Simulation summary

Within r2SCAN, TiSi3C4 (No. 156) is found to have a directionally averaged hole effective mass (harmonic mean) of 0.700 mₑ. Within LDA, In2PAs (No. 11) (remark: doubtful: the gap is so narrow that the bands may be inverted) is found to have a directionally averaged hole effective mass (harmonic mean) of 0.089 mₑ. Zn3Ga3Si2TaO14 (No. 150) was studied in PBEsol (remark: doubtful), where its directionally averaged hole effective mass (harmonic mean) equals 6.851 mₑ. Sr2HgO2Cl2 (No. 12) was studied in AM05 (remark: doubtful), where its directionally averaged hole effective mass (harmonic mean) equals 3.078 mₑ. Within LDA, CuH (No. 186) ((0001) plane strained biaxially by +2.4%) is found to have a directionally averaged hole effective mass (harmonic mean) of 0.413 mₑ, a strain energy of 3.725 meV per atom and a half-trace of the in-plane stress tensor (compression negative) of 3.297 GPa. AgCdF3 (Pm-3m) was studied in LDA (VWN) (remark: doubtful), where its directionally averaged hole effective mass (harmonic mean) equals 0.920 mₑ. Cs2O8IBr (No. 119) was studied in r2SCAN (remark: doubtful: two programs disagree under PBEsol), where its directionally averaged hole effective mass (harmonic mean) equals 5.035 mₑ. Within PBEsol, SnZn5S3TeSe2 (No. 8) (remark: doubtful) is found to have a directionally averaged hole effective mass (harmonic mean) of 0.348 mₑ. NaCaP (F-43m) was studied in PBEsol (remark: doubtful), where its directionally averaged hole effective mass (harmonic mean) equals 3.340 mₑ. A sheet of InSiTe3 (-1.5% biaxial strain in its plane) was studied in r2SCAN, where its directionally averaged hole effective mass (harmonic mean) equals 0.325 mₑ, its strain energy equals 4.753 meV per atom and its mean in-plane 2D stress (positive = tensile) equals -1.188 N/m. Within r2SCAN, Pb2CdSnTe4 (R-3m) is found to have a directionally averaged hole effective mass (harmonic mean) of 0.241 mₑ, a VRH shear modulus G of 18.40 GPa, a Young's modulus (Voigt–Reuss–Hill average) of 48.62 GPa, an elastic constant C11 of 69.02 GPa and an elastic constant C12 of 33.27 GPa. Within LAK, CdZn3O4 (Cm) is found to have a directionally averaged hole effective mass (harmonic mean) of 0.564 mₑ. K4InGa3S8 (P1) was studied in r2SCAN, where its directionally averaged hole effective mass (harmonic mean) equals 1.121 mₑ and its KInS2–KGaS2 mixing energy (Pna21 endmembers as reference) equals 2.796 meV per atom. Sr2MgI6 (No. 12) was studied in r2SCAN, where its directionally averaged hole effective mass (harmonic mean) equals 0.812 mₑ. Al6P2As3Sb (No. 25) was studied in LAK, where its directionally averaged hole effective mass (harmonic mean) equals 0.331 mₑ. Within PBEsol, Li5PO (P4/mmm) is found to have a directionally averaged hole effective mass (harmonic mean) of 0.376 mₑ. Mg3Hg5S8 (No. 160) was studied in PBEsol (remark: doubtful: the gap is so narrow that the bands may be inverted), where its directionally averaged hole effective mass (harmonic mean) equals 0.234 mₑ. Within vdW-DF-cx, BaSrZn2O4 (No. 31) is found to have a directionally averaged hole effective mass (harmonic mean) of 1.220 mₑ. Within r2SCAN, Cd3Mg3S2Se4 (No. 156) (uniaxially strained by -2% along [11-20]) is found to have a directionally averaged hole effective mass (harmonic mean) of 0.520 mₑ, a strain energy of 1.697 meV per atom and a uniaxial stress (tension positive) of -0.983 GPa. Within PBEsol+D3(BJ), BSeF (No. 38) is found to have a directionally averaged hole effective mass (harmonic mean) of 0.662 mₑ, a VRH shear modulus G of 10.11 GPa, a Young's modulus (Voigt–Reuss–Hill average) of 25.75 GPa and a polycrystalline Poisson's ratio ν (Hill average) of 0.273. Within GLLB-SC, C4H10 (P21/c) (at 4 GPa) (remark: doubtful) is found to have a directionally averaged hole effective mass (harmonic mean) of 1.812 mₑ. Cd4SSe2Te (Amm2) was studied in HSE12, where its directionally averaged hole effective mass (harmonic mean) equals 0.299 mₑ. Within PBEsol, KLi2VO4 (No. 121) (remark: doubtful) is found to have a directionally averaged hole effective mass (harmonic mean) of 2.741 mₑ. GaNbO4 (C2/m) was studied in OFR2 (remark: doubtful), where its directionally averaged hole effective mass (harmonic mean) equals 2.319 mₑ. fcc Xe was studied in LDA, where its directionally averaged hole effective mass (harmonic mean) equals 1.421 mₑ. CsK3S2 (P-4m2) (on the lattice of CsRb3S2) was studied in r2SCAN, where its directionally averaged hole effective mass (harmonic mean) equals 2.700 mₑ, its VRH shear modulus G equals 5.23 GPa, its Young's modulus (Voigt–Reuss–Hill average) equals 13.65 GPa, its elastic constant C11 equals 19.86 GPa and its elastic constant C12 equals 10.33 GPa. Within HSE06, SnSiO4 (I-4m2) is found to have a directionally averaged hole effective mass (harmonic mean) of 2.639 mₑ. Within optB86b-vdW, KRbTlI3 (No. 15) (remark: doubtful) is found to have a directionally averaged hole effective mass (harmonic mean) of 1.012 mₑ. NaNbSe2 (No. 187) was studied in r2SCAN, where its directionally averaged hole effective mass (harmonic mean) equals 0.736 mₑ. Within rVV10, a free-standing 2D crystal of Mo2SSeTe2 (No. 8) (thickness of 4 layers) is found to have a directionally averaged hole effective mass (harmonic mean) of 1.595 mₑ. PN2Cl5 (No. 1) (at 1.5 GPa) was studied in r2SCAN+D3(BJ), where its directionally averaged hole effective mass (harmonic mean) equals 3.024 mₑ. Within PBEsol, H6InGaN2F6 (No. 8) (under biaxial strain of +2% in the (001) plane, other dimensions fixed) (remark: doubtful) is found to have a directionally averaged hole effective mass (harmonic mean) of 4.405 mₑ.